| Compound | Symmetry | System | Theory | Remark | Result |
|---|---|---|---|---|---|
| MgRuAs | P-62m | - | PBEsol | - | bulk modulus B 145 GPa |
| CdSnF6 | R-3 | - | r²SCAN | - | enthalpy of formation -2.65 eV/atom |
| GeVTe6(100) | C2/m, no. 12 | outermost layer 2 Te, subsurface 2 Te and Te | r2SCAN+rVV10 | - | Δz of surface Te (positive away from the slab center) 0.03 Å |
| Ta(110) [Im-3m] contact on BaNiO3(11-20) [P63/mmc] | - | - | r2SCAN+rVV10 with HSE06 band edges | this method failed a lab check: a barrier's change between two metals on one substrate | ΦBn 0.39 eV; ΦBp 2.80 eV |
| La2Ir3PtAl4 | P-4m2 | - | r²SCAN | - | La-site Vzz 3.49 ×10²¹ V/m²; La quadrupolar asymmetry parameter ηQ 0.15; absolute value of eQV_zz/h at the lanthanum nucleus 17.4 MHz; highest NQR transition frequency for La 3.72 MHz |
| W7Ti(11-20) | R-3m, no. 166 | - | r2SCAN+rVV10 | - | surface formation energy 3.74 J/m² |
| SnHfSrS4 | Pnma, no. 62 | - | r2SCAN+rVV10 | - | cell volume per atom 23.1 Å^3/atom |
| SnFe5 | P-3m1, no. 164 | - | SOGGA | - | net spin moment 1.97 μB/atom |
| SrMg4Sn3 | P4/mmm | - | r²SCAN | - | density of states at the Fermi level with spin-orbit coupling 0.12 per eV per atom |
| Mg3Fe2O7 | Cmc21 | at 600 K | r2SCAN+U | - | phonon frequency below which 50% of the heat is carried 79 1/cm; phonon frequency below which 90% of the heat is carried 355 1/cm |
| La5Si3 on Si(001), with segregated Pd | - | - | r²SCAN | - | specific interfacial energy -0.21 J/m² |
| Mg2SrO3 | Immm, no. 71 | electrons | HSE06 + spin-orbit coupling | - | peak τ-scaled power factor σS²/τ at 600 K under the constraint abs(S) ≥ 100 μV K⁻¹ 7.3 ×10¹⁰ W/(m K² s); peak τ-scaled power factor σS²/τ at 900 K under the constraint abs(S) ≥ 100 μV K⁻¹ 15 ×10¹⁰ W/(m K² s) |
| LaTe on 3C-SiC(001) | - | - | r²SCAN | - | specific interfacial energy 1.38 J/m² |
| CoCaSi2 | R-3m, no. 166 | - | r²SCAN | - | mean local plus induced spin moment per Co atom 0.85 μ_B |
| Ga3In2As3Sb2 | R3m, no. 160 | - | PET-OMat-S (machine-learned potential) | - | C44 23.10 GPa; Poisson's ratio (Voigt–Reuss–Hill average) 0.272; empirical-model Hv 3.729 GPa; vL (polycrystal) 3.874 km/s; vt (polycrystal) 2.169 km/s; θD from the mean sound velocity 234.8 K |
| GaMnLiF6 | P-31c, no. 163 | - | HSE06 | - | max. abs. magnetic moment per Mn atom (within atomic spheres) 4.32 μ_B |